Computed values

| compound | symmetry | functional | result |
|---|---|---|---|
| MgAu₂HF₁₁ | P2₁/c, no. 14 | r2SCAN+rVV10 | layer exfoliation energy 16.2 meV/Å²; E_exfoliation 29 meV atom⁻¹; rigid-layer exfoliation energy 54.4 meV/Å²; single-layer ionization energy (IE) 9.94 eV |
| Ca6PN | C2/m | r2SCAN+rVV10 | layer exfoliation energy 68.2 meV/Å²; E_exfoliation 357 meV atom⁻¹; monolayer DOS at EF 0.48 per eV per atom; Φ_monolayer 3.08 eV; monolayer total magnetic moment 1.4 μB per formula unit |
| HgCdTe₂ | Pbcn, no. 60 | r2SCAN+rVV10 | layer exfoliation energy 22.2 meV/Å²; E_exfoliation 113 meV atom⁻¹; single-layer ionization energy (IE) 5.70 eV |
| Pt3GeBi5 | P31m | r2SCAN+rVV10 | layer exfoliation energy 52.8 meV/Å²; E_exfoliation 219 meV atom⁻¹; monolayer DOS at EF 0.30 per eV per atom; work function difference ΔΦ between the two faces of the monolayer 0.61 eV; layer thickness d (between outermost atomic centres) 3.59 Å |
| Nb2CTeS | P3m1 | r2SCAN+rVV10 | layer exfoliation energy 31.7 meV/Å²; E_exfoliation 61 meV atom⁻¹; monolayer DOS at EF 0.23 per eV per atom; single-layer band overlap 0.21 eV; work function difference ΔΦ between the two faces of the monolayer 1.52 eV |
| PuTe₃ | Cmcm, no. 63 | r2SCAN+rVV10 | layer exfoliation energy 22.8 meV/Å²; E_exfoliation 54 meV atom⁻¹; monolayer DOS at EF 0.36 per eV per atom; Φ_monolayer 5.02 eV; monolayer total magnetic moment 4.84 μB per formula unit |
| silicon sesquitelluride | P3̄1m, no. 162 | r2SCAN+D4 | layer exfoliation energy 17.4 meV/Å²; exfoliation energy excluding the vdW contribution 5.67 meV/Å² |
| Ge₂SeS | P2₁/m, no. 11 | optB86b-vdW | layer exfoliation energy 35.0 meV/Å² |
| Ta₂Te₂Se | C2/m, no. 12 | r2SCAN+rVV10 | layer exfoliation energy 23.7 meV/Å²; E_exfoliation 83 meV atom⁻¹; Φ_monolayer 4.69 eV; layer thickness d (between outermost atomic centres) 5.17 Å; lattice strain on going from bulk to free-standing monolayer 0.0 % |
| platinum ditelluride | R3̄m, no. 166 | r2SCAN+rVV10 | layer exfoliation energy 21.9 meV/Å²; E_exfoliation 99 meV atom⁻¹; exfoliation energy relative to a lower-energy bulk stacking 25.5 meV/Å² |
| WMoS4 | Pm | vdW-DF3-opt2 | layer exfoliation energy 23.8 meV/Å² |
| NiNbF8 | C2/m | r2SCAN+U+rVV10 | layer exfoliation energy 17.8 meV/Å² |
| tantalum disulphide | C2/m, no. 12 | r2SCAN+rVV10 | layer exfoliation energy 23.8 meV/Å²; E_exfoliation 78 meV atom⁻¹; monolayer DOS at EF 0.37 per eV per atom; Φ_monolayer 5.32 eV; layer thickness d (between outermost atomic centres) 3.12 Å |
| 1T-ZrSe2 | P-3m1 | r2SCAN+D4 | layer exfoliation energy 14.3 meV/Å²; single-layer E_vac − E_VBM (E_vac − EF for a metal) 5.981 eV; areal magnetization of an isolated monolayer 0 μB per nm²; computed offset of the lowest direct gap above the band gap Eg in a free-standing single layer 0.59 eV; computed band gap shift of the free-standing single layer relative to the bulk 0.15 eV |
| YPSe2S2 | P-1 | r2SCAN+rVV10 | layer exfoliation energy 14.0 meV/Å²; E_exfoliation 51 meV atom⁻¹; single-layer ionization energy (IE) 6.46 eV; electron affinity EEA of the free-standing monolayer 4.42 eV |
| NaSnN | P6₃mc, no. 186 | r2SCAN+rVV10 | layer exfoliation energy 111.5 meV/Å²; exfoliation energy excluding the vdW contribution 92.9 meV/Å² |
| NaAg₂TcBr₈ | P2/m, no. 10 | r2SCAN+rVV10 | layer exfoliation energy 14.6 meV/Å²; E_exfoliation 67 meV atom⁻¹; monolayer DOS at EF 0.32 per eV per atom; Φ_monolayer 6.50 eV |
| UOCl | R3̄m, no. 166 | r2SCAN+rVV10 | layer exfoliation energy 14.6 meV/Å²; E_exfoliation 32 meV atom⁻¹; Φ_monolayer 4.77 eV; layer thickness d (between outermost atomic centres) 6.75 Å; lattice strain on going from bulk to free-standing monolayer 0.0 % |